First-principles data

ordered BeHg0.5Zn0.5Se0.5Te1.5 [Pmm2, #25] / DFT-PBEsol / shear modulus (Hill average): 27.07 GPa / Young's modulus (Hill average): 69.86 GPa / Poisson's ratio (Hill average): 0.290 / longitudinal speed of sound in a polycrystal: 3.846 km/s / transverse speed of sound in a polycrystal: 2.090 km/s
intermetallic CuIn4 [Im-3m, #229] / PET-OMat-S (machine-learned potential) / shear modulus (Hill average): 11.85 GPa / Young's modulus (Hill average): 32.62 GPa / elastic constant C11: 73.52 GPa / elastic constant C12: 29.37 GPa / elastic constant C44: 7.60 GPa / Poisson's ratio (Hill average): 0.377
MgNi6P4 (magnesium nickel phosphide) [P-6m2, #187] / MACE-MPA-0 (machine-learned potential) / shear modulus (Hill average): 51.83 GPa / Young's modulus (Hill average): 139.3 GPa / elastic constant C11: 236.9 GPa / elastic constant C12: 104.8 GPa / elastic constant C13: 110.7 GPa / elastic constant C33: 210.0 GPa
intermetallic NiCuIn4 [P4/mmm, #123] / PET-OMat-S (machine-learned potential) / shear modulus (Hill average): 28.17 GPa / Young's modulus (Hill average): 73.29 GPa / elastic constant C11: 99.12 GPa / elastic constant C12: 45.94 GPa / elastic constant C13: 40.55 GPa / elastic constant C33: 99.07 GPa
intermetallic Pb5Sn3 [P4/mmm, #123] / PET-OMat-S (machine-learned potential) / shear modulus (Hill average): 7.29 GPa / Young's modulus (Hill average): 20.54 GPa / elastic constant C11: 46.27 GPa / elastic constant C12: 36.06 GPa / elastic constant C13: 30.12 GPa / elastic constant C33: 53.64 GPa
Hf2Nb3Pt [R-3m] / PET-OMAD-S (machine-learned potential) / shear modulus (Hill average): 53.06 GPa / Young's modulus (Hill average): 143.2 GPa / elastic constant C11: 217.8 GPa / elastic constant C12: 125.7 GPa / elastic constant C13: 118.4 GPa / elastic constant C33: 264.9 GPa
Ba2SeS2 [C2/m, #12] / PET-OMat-S (machine-learned potential) / shear modulus (Hill average): 15.42 GPa / Young's modulus (Hill average): 40.76 GPa / highest zone-centre vibration of the computed cell: 237.0 cm⁻¹ / Poisson's ratio (Hill average): 0.321 / longitudinal speed of sound in a polycrystal: 3.673 km/s / transverse speed of sound in a polycrystal: 1.885 km/s